According to r2SCAN, BaTiO3 in C2/c (at 300 K) has a median speed (heat carriers along the worst direction) of 1.5 km/s and a median lifetime (heat carriers along the worst direction) of 2.7 ps.

According to r2SCAN+U, Ti₃O₅ in C2/m (temp. 300 K) has a median speed (heat carriers along the best direction) of 3.2 km/s and a median lifetime (heat carriers along the best direction) of 3.8 ps.

At the r2SCAN+rVV10 level, BaAl2Te2Se2 in Cccm (at 300 K) shows a median speed (heat carriers along the worst direction) of 1.3 km/s and a median lifetime (heat carriers along the worst direction) of 13 ps.

At the r2SCAN level, GaTaO₄ in Cmmm (temp. 300 K) shows a median speed (heat carriers along the best direction) of 3.4 km/s and a median lifetime (heat carriers along the best direction) of 4.8 ps.

According to r2SCAN, AgMg(CO₃)₂ in P1̄ (temp. 300 K) has a median speed (heat carriers along the worst direction) of 1.8 km/s and a median lifetime (heat carriers along the worst direction) of 7.5 ps.

According to r2SCAN, AlAsO₄ in Cmmm (temp. 300 K) has a median speed (heat carriers along the best direction) of 4.6 km/s and a median lifetime (heat carriers along the best direction) of 8.5 ps.

At the r2SCAN level, BaZn2(PO4)2 in P21/c (at 300 K) shows a median speed (heat carriers) of 2.2 km/s.

At the r2SCAN level, stillwellite-type BaBPO₅ (temp. 300 K) shows a median speed (heat carriers along the worst direction) of 2.1 km/s and a median lifetime (heat carriers along the worst direction) of 9.3 ps.